DFT results

Compound & Symmetry & Method & Result \\
\hline
Y₂ScSnC & No. 123 & DFT-r2SCAN & field gradient Vzz (Sn) -6.22 ×10²¹ V/m²; field gradient's asymmetry (Sn) 0.00; field gradient Vzz (C) -0.14 ×10²¹ V/m²; field gradient's asymmetry (C) 0.00 \\
K2USb2Se6 & C2/m & r2SCAN+rVV10 & field gradient Vzz (K) -1.34 ×10²¹ V/m²; field gradient's asymmetry (K) 0.34; quadrupole coupling size (K) 1.95 MHz; highest NQR line (K) 0.992 MHz; field gradient Vzz (Sb) -3.40 ×10²¹ V/m²; field gradient's asymmetry (Sb) 0.50 \\
β-K2SO4-type Ba₂SiO₄ & - & DFT-r2SCAN & field gradient Vzz (Si) 0.93 ×10²¹ V/m²; field gradient's asymmetry (Si) 0.69 \\
Mn₃CrTe₄ & No. 164 & DFT-r2SCAN & field gradient Vzz (Cr) -0.63 ×10²¹ V/m²; field gradient's asymmetry (Cr) 0.00; quadrupole coupling size (Cr) 2.30 MHz; highest NQR line (Cr) 1.15 MHz \\
La₄AgGeO & No. 63 & DFT-r2SCAN & field gradient Vzz (Ag) 15.1 ×10²¹ V/m²; field gradient's asymmetry (Ag) 0.02; field gradient Vzz (Ge) -6.77 ×10²¹ V/m²; field gradient's asymmetry (Ge) 0.01; quadrupole coupling size (Ge) 32.1 MHz; highest NQR line (Ge) 5.35 MHz \\
ZnSe₃O₉ & No. 9 & DFT-r2SCAN & field gradient Vzz (Zn) -4.72 ×10²¹ V/m²; field gradient's asymmetry (Zn) 0.65; quadrupole coupling size (Zn) 13.9 MHz; highest NQR line (Zn) 3.90 MHz \\
Nb₄Co₅As₅ & No. 82 & DFT-r2SCAN & field gradient Vzz (Nb) -0.92 ×10²¹ V/m²; field gradient's asymmetry (Nb) 0.95; quadrupole coupling size (Nb) 7.15 MHz; highest NQR line (Nb) 1.10 MHz \\
Sr₃Cu₄Ga₄ & No. 217 & DFT-r2SCAN & field gradient Vzz (Sr) -8.50 ×10²¹ V/m²; field gradient's asymmetry (Sr) 0.00; quadrupole coupling size (Sr) 62.7 MHz; highest NQR line (Sr) 10.4 MHz; field gradient Vzz (Cu) -0.82 ×10²¹ V/m²; field gradient's asymmetry (Cu) 0.00 \\
Na3AgCl4 & I4/mmm & DFT-r2SCAN & field gradient Vzz (Ag) -0.47 ×10²¹ V/m²; field gradient's asymmetry (Ag) 0.00 \\
Ag(OH)F & No. 19 & DFT-r2SCAN & field gradient Vzz (Ag) -10.8 ×10²¹ V/m²; field gradient's asymmetry (Ag) 0.25; field gradient Vzz (O) -4.87 ×10²¹ V/m²; field gradient's asymmetry (O) 0.36; quadrupole coupling size (O) 3.01 MHz; highest NQR line (O) 0.882 MHz \\
ZrInAl2 & P4/mmm & DFT-r2SCAN & field gradient Vzz (Zr) -1.75 ×10²¹ V/m²; field gradient's asymmetry (Zr) 0.00; quadrupole coupling size (Zr) 7.45 MHz; highest NQR line (Zr) 2.24 MHz; field gradient Vzz (In) 9.39 ×10²¹ V/m²; field gradient's asymmetry (In) 0.00 \\
La₆Co₂Pd & No. 162 & r2SCAN+rVV10 & field gradient Vzz (La) -3.01 ×10²¹ V/m²; field gradient's asymmetry (La) 0.21; quadrupole coupling size (La) 15.0 MHz; highest NQR line (La) 3.20 MHz; field gradient Vzz (Co) -0.28 ×10²¹ V/m²; field gradient's asymmetry (Co) 0.00 \\
FeNiRh4In2 & P4/mmm & DFT-r2SCAN & field gradient Vzz (Fe) -0.50 ×10²¹ V/m²; field gradient's asymmetry (Fe) 0.00; field gradient Vzz (Ni) -7.10 ×10²¹ V/m²; field gradient's asymmetry (Ni) 0.00; quadrupole coupling size (Ni) 27.8 MHz; highest NQR line (Ni) 13.9 MHz \\
RbK₂AsCl₆ & No. 146 & r2SCAN+rVV10 & field gradient Vzz (Rb) 1.55 ×10²¹ V/m²; field gradient's asymmetry (Rb) 0.00; quadrupole coupling size (Rb) 5.01 MHz; highest NQR line (Rb) 2.50 MHz; field gradient Vzz (As) -0.33 ×10²¹ V/m²; field gradient's asymmetry (As) 0.00 \\
La₂RhPt₇Ge & No. 38 & DFT-r2SCAN & field gradient Vzz (La) 5.91 ×10²¹ V/m²; field gradient's asymmetry (La) 0.20; quadrupole coupling size (La) 29.4 MHz; highest NQR line (La) 6.28 MHz \\
La₃PdIn₁₁ & No. 123 & DFT-r2SCAN & field gradient Vzz (Pd) -1.25 ×10²¹ V/m²; field gradient's asymmetry (Pd) 0.00; quadrupole coupling size (Pd) 19.9 MHz; highest NQR line (Pd) 5.96 MHz \\
RhPdAuSn & Pmmm & DFT-r2SCAN & field gradient Vzz (Sn) 8.75 ×10²¹ V/m²; field gradient's asymmetry (Sn) 0.36 \\
Na₃TlCl₆ & No. 5 & r2SCAN+rVV10 & field gradient Vzz (Tl) -4.26 ×10²¹ V/m²; field gradient's asymmetry (Tl) 0.28 \\
Gd₃CuGeS₇ & No. 173 & DFT-r2SCAN & field gradient Vzz (Gd) -10.6 ×10²¹ V/m²; field gradient's asymmetry (Gd) 0.86; quadrupole coupling size (Gd) 325 MHz; highest NQR line (Gd) 181 MHz; field gradient Vzz (Cu) 8.74 ×10²¹ V/m²; field gradient's asymmetry (Cu) 0.00 \\
RbYSeS & No. 186 & r2SCAN+rVV10 & field gradient Vzz (Rb) -6.64 ×10²¹ V/m²; field gradient's asymmetry (Rb) 0.00; quadrupole coupling size (Rb) 21.4 MHz; highest NQR line (Rb) 10.7 MHz; field gradient Vzz (Y) 1.77 ×10²¹ V/m²; field gradient's asymmetry (Y) 0.00 \\
CsCO₂N₆ & No. 14 & DFT-r2SCAN & field gradient Vzz (Cs) -6.60 ×10²¹ V/m²; field gradient's asymmetry (Cs) 0.50; quadrupole coupling size (Cs) 0.547 MHz; highest NQR line (Cs) 0.114 MHz; field gradient Vzz (C) -1.46 ×10²¹ V/m²; field gradient's asymmetry (C) 0.49 \\
Mg2Zr2Zn15 & R-3m & DFT-r2SCAN & field gradient Vzz (Mg) -0.16 ×10²¹ V/m²; field gradient's asymmetry (Mg) 0.00; quadrupole coupling size (Mg) 0.760 MHz; highest NQR line (Mg) 0.228 MHz; field gradient Vzz (Zr) 0.99 ×10²¹ V/m²; field gradient's asymmetry (Zr) 0.00 \\
CsOsRhP₂ & No. 119 & DFT-r2SCAN & field gradient Vzz (P) -3.99 ×10²¹ V/m²; field gradient's asymmetry (P) 0.74 \\
ScHfZr & No. 107 & DFT-r2SCAN & field gradient Vzz (Sc) -2.92 ×10²¹ V/m²; field gradient's asymmetry (Sc) 0.00; quadrupole coupling size (Sc) 15.6 MHz; highest NQR line (Sc) 3.33 MHz; field gradient Vzz (Hf) -4.89 ×10²¹ V/m²; field gradient's asymmetry (Hf) 0.00 \\
RbTlGa₂Cl₈ & No. 148 & r2SCAN+rVV10 & field gradient Vzz (Ga) -0.89 ×10²¹ V/m²; field gradient's asymmetry (Ga) 0.00; quadrupole coupling size (Ga) 3.69 MHz; highest NQR line (Ga) 1.85 MHz \\
Sr₂YMn₂O₇ & No. 11 & r2SCAN+U & field gradient Vzz (Y) -8.87 ×10²¹ V/m²; field gradient's asymmetry (Y) 0.77 \\
BiSnIrO₆ & No. 163 & DFT-r2SCAN & field gradient Vzz (Bi) -12.6 ×10²¹ V/m²; field gradient's asymmetry (Bi) 0.00; quadrupole coupling size (Bi) 128 MHz; highest NQR line (Bi) 21.4 MHz; field gradient Vzz (Sn) 6.77 ×10²¹ V/m²; field gradient's asymmetry (Sn) 0.00 \\
Tl2U2ZrSe6 & C2/m & r2SCAN+rVV10 & field gradient Vzz (Tl) -5.50 ×10²¹ V/m²; field gradient's asymmetry (Tl) 0.08; field gradient Vzz (Zr) -1.30 ×10²¹ V/m²; field gradient's asymmetry (Zr) 0.37; quadrupole coupling size (Zr) 5.52 MHz; highest NQR line (Zr) 1.61 MHz \\
Li₆Ce₄F₁₉ & No. 197 & r2SCAN+U & field gradient Vzz (Li) 0.12 ×10²¹ V/m²; field gradient's asymmetry (Li) 0.86; quadrupole coupling size (Li) 0.119 MHz; highest NQR line (Li) 0.067 MHz \\
MnC₆O₆N₂H₆S₂F₆ & No. 2 & r2SCAN+U+rVV10 & field gradient Vzz (Mn) -2.16 ×10²¹ V/m²; field gradient's asymmetry (Mn) 0.15; quadrupole coupling size (Mn) 17.3 MHz; highest NQR line (Mn) 5.16 MHz; field gradient Vzz (N) -5.72 ×10²¹ V/m²; field gradient's asymmetry (N) 0.01 \\
Y4Se3S & Pm-3m & DFT-r2SCAN & field gradient Vzz (Se) -0.13 ×10²¹ V/m²; field gradient's asymmetry (Se) 0.00; field gradient Vzz (S) 0.00 ×10²¹ V/m² \\
CaPdF₄ & No. 14 & DFT-r2SCAN & field gradient Vzz (Ca) 3.93 ×10²¹ V/m²; field gradient's asymmetry (Ca) 0.38; quadrupole coupling size (Ca) 3.88 MHz; highest NQR line (Ca) 0.819 MHz \\